LaRh2Zn2 (space group I4/mmm)
functional: DFT (r2SCAN)
width of the hyperbolic frequency range: 0.00 eV
mean imaginary part of the interband dielectric function from 800 to 2500 nm: 25

CPdTi3 (space group Cmcm)
functional: DFT (r2SCAN)
width of the hyperbolic frequency range: 0.00 eV
mean imaginary part of the interband dielectric function from 800 to 2500 nm: 42

Ba2IrSi (space group R3m)
functional: r2SCAN+rVV10
width of the hyperbolic frequency range: 0.00 eV
mean imaginary part of the interband dielectric function from 800 to 2500 nm: 22

In2PtY5 (space group Pbam)
functional: DFT (r2SCAN)
width of the hyperbolic frequency range: 0.00 eV
mean imaginary part of the interband dielectric function from 800 to 2500 nm: 35

Ag2La2Sn (space group P4/mbm)
functional: DFT (r2SCAN)
width of the hyperbolic frequency range: 0.00 eV
mean imaginary part of the interband dielectric function from 800 to 2500 nm: 34

Zn3Ga2Sn (space group C2/m)
functional: DFT (r2SCAN)
width of the hyperbolic frequency range: 0.00 eV
mean imaginary part of the interband dielectric function from 800 to 2500 nm: 85

BaCa2NiSr (space group P4/mmm)
functional: DFT (r2SCAN)
width of the hyperbolic frequency range: 0.00 eV
mean imaginary part of the interband dielectric function from 800 to 2500 nm: 23

In3La2Sc (space group P4/mmm)
functional: DFT (r2SCAN)
width of the hyperbolic frequency range: 0.00 eV
mean imaginary part of the interband dielectric function from 800 to 2500 nm: 40

AlCa2Ni4Si3 (space group P-4m2)
functional: DFT (r2SCAN)
width of the hyperbolic frequency range: 0.00 eV
mean imaginary part of the interband dielectric function from 800 to 2500 nm: 37

CrB-type PtZr
functional: DFT (r2SCAN)
width of the hyperbolic frequency range: 0.00 eV
mean imaginary part of the interband dielectric function from 800 to 2500 nm: 41

Pd5Sc2Zr (space group Pbam)
functional: DFT (r2SCAN)
width of the hyperbolic frequency range: 0.00 eV
mean imaginary part of the interband dielectric function from 800 to 2500 nm: 37

La2MgPd4Ge3 (space group P-4m2)
functional: DFT (r2SCAN)
width of the hyperbolic frequency range: 0.00 eV
mean imaginary part of the interband dielectric function from 800 to 2500 nm: 36

Zr4TiZn (space group Cmmm)
functional: DFT (r2SCAN)
width of the hyperbolic frequency range: 0.00 eV
mean imaginary part of the interband dielectric function from 800 to 2500 nm: 43

Au3Sb2 (space group Ibam)
functional: DFT (r2SCAN)
width of the hyperbolic frequency range: 0.00 eV
mean imaginary part of the interband dielectric function from 800 to 2500 nm: 47

Ca3Y2Mg4 (space group P-3m1)
functional: DFT (r2SCAN)
width of the hyperbolic frequency range: 0.00 eV
mean imaginary part of the interband dielectric function from 800 to 2500 nm: 32

AlPd3Zn2 (space group Cmmm)
functional: DFT (r2SCAN)
width of the hyperbolic frequency range: 0.00 eV
mean imaginary part of the interband dielectric function from 800 to 2500 nm: 12

Ga5La2Pd3 (space group Ibam)
functional: DFT (r2SCAN)
width of the hyperbolic frequency range: 0.00 eV
mean imaginary part of the interband dielectric function from 800 to 2500 nm: 46

Ca5Cu4Mg (space group C2/m)
functional: DFT (r2SCAN)
width of the hyperbolic frequency range: 0.00 eV
mean imaginary part of the interband dielectric function from 800 to 2500 nm: 32

AuPt3Sb4Sr2 (space group P-4m2)
functional: DFT (r2SCAN)
width of the hyperbolic frequency range: 0.00 eV
mean imaginary part of the interband dielectric function from 800 to 2500 nm: 30

Mg2Ir2Al3 (space group C2/m)
functional: DFT (r2SCAN)
width of the hyperbolic frequency range: 0.00 eV
mean imaginary part of the interband dielectric function from 800 to 2500 nm: 35

Sb8Sn3 (space group R-3m)
functional: r2SCAN+rVV10
width of the hyperbolic frequency range: 0.00 eV
mean imaginary part of the interband dielectric function from 800 to 2500 nm: 115

YbH2 (space group P63/mmc)
functional: DFT (r2SCAN)
width of the hyperbolic frequency range: 0.00 eV
mean imaginary part of the interband dielectric function from 800 to 2500 nm: 9.6

In4Sn (space group C2/m)
functional: DFT (r2SCAN)
width of the hyperbolic frequency range: 0.00 eV
mean imaginary part of the interband dielectric function from 800 to 2500 nm: 55

ScZr2 (space group C2/m)
functional: DFT (r2SCAN)
width of the hyperbolic frequency range: 0.00 eV
mean imaginary part of the interband dielectric function from 800 to 2500 nm: 42

Pd4Pt3Ga (space group C2/m)
functional: DFT (r2SCAN)
width of the hyperbolic frequency range: 0.00 eV
mean imaginary part of the interband dielectric function from 800 to 2500 nm: 52

Ge2IrSr (space group Cmcm)
functional: DFT (r2SCAN)
width of the hyperbolic frequency range: 0.00 eV
mean imaginary part of the interband dielectric function from 800 to 2500 nm: 28

BaCuGaPt (space group R3m)
functional: DFT (r2SCAN)
width of the hyperbolic frequency range: 0.00 eV
mean imaginary part of the interband dielectric function from 800 to 2500 nm: 21

HfNb14Zr (space group Cmmm)
functional: DFT (r2SCAN)
width of the hyperbolic frequency range: 0.00 eV
mean imaginary part of the interband dielectric function from 800 to 2500 nm: 43

Al4CuIr3Y2 (space group P-4m2)
functional: DFT (r2SCAN)
width of the hyperbolic frequency range: 0.00 eV
mean imaginary part of the interband dielectric function from 800 to 2500 nm: 37

Al3Pd (space group P21/m)
functional: DFT (r2SCAN)
width of the hyperbolic frequency range: 0.00 eV
mean imaginary part of the interband dielectric function from 800 to 2500 nm: 53

AuHf4N2Zn (space group P-6m2)
functional: DFT (r2SCAN)
width of the hyperbolic frequency range: 0.00 eV
mean imaginary part of the interband dielectric function from 800 to 2500 nm: 31

Ta5Nb6Rh (space group Cmmm)
functional: DFT (r2SCAN)
width of the hyperbolic frequency range: 0.00 eV
mean imaginary part of the interband dielectric function from 800 to 2500 nm: 52